Formula, Symmetry, Case, Functional, Remark, Result
C11H11N5O4, P-1, -, r2SCAN+rVV10, -, shear modulus 6.0 GPa; Young's modulus 16.0 GPa; Poisson ratio 0.34; density 1.61 g/cm³; hydrostatic bulk modulus 13.2 GPa; universal anisotropy index 14
BaAg2SiSe2S2, C2, -, r2SCAN and r2SCAN+rVV10, -, refractive indices for light polarised (along b) 2.383; refractive indices for light polarised (at θ = 53° from z and φ = 0° from x) 2.495; refractive indices for light polarised (at θ = 37° from z and φ = 180° from x) 2.568
C49 HfSi2, Cmcm, at 300 K, r2SCAN meta-GGA, -, cubic forces at classical thermal displacements percent of harmonic 14; four phonon percent of heat carrying phonons scattering 4; tunnelling percent of conductivity 1
ordered Ga0.6Al0.4, P-1, -, r2SCAN meta-GGA, -, states at the Fermi level per eV per atom of its element (Ga 4s) 0.11; states at the Fermi level per eV per atom of its element (Ga 4p) 0.25; states at the Fermi level per eV per atom of its element (Al 3p) 0.21
Ir2Pt, -, "(010) film, about 12 Å thick, with Co for the outermost Ir", HSEsol, -, calculated band gap 0.00 eV
Ti7BeB8C2, P-3m1, -, r2SCAN meta-GGA, -, bulk modulus 194 GPa
K2B12H12, Fm-3, -, r2SCAN meta-GGA, -, bulk modulus 13 GPa
Dy2O3, Ia-3, interstitial Zn, DD-RSH-CAM, 4f levels left out, transition level above valence band (+2/0) 5.53 eV; transition level below conduction band (+2/0) 1.38 eV; transition level above valence band (0/-1) 5.85 eV; transition level below conduction band (0/-1) 1.06 eV; transition level above valence band (-1/-2) 6.22 eV; transition level below conduction band (-1/-2) 0.69 eV